Simulation summary

formula	space group	functional	result
SiI3	R-3	rev-vdW-DF2	total spin moment 0.00 μB per formula unit
NbRuSi2	Pbam	r²SCAN	total spin moment 0.00 μB/formula unit
Au3Ba4Ra2Sb3	Amm2, no. 38	r²SCAN+rVV10	total spin moment 0.00 μB per formula unit
Se4O7	P21	r²SCAN	magnetic moment 0.00 μB per formula unit